| Compound | Space group | Method | DOS at E_F with SOC [per eV per atom] |
|---|---|---|---|
| AlWGe | F222, No. 22 | r²SCAN | 0.43 |
| AuPd5V2 | Pbam, No. 55 | r²SCAN | 0.66 |
| Sn2Ir2Mg | P-3m1, No. 164 | r²SCAN | 0.39 |
| AuCuSbTe | R-3m, No. 166 | r²SCAN | 0.47 |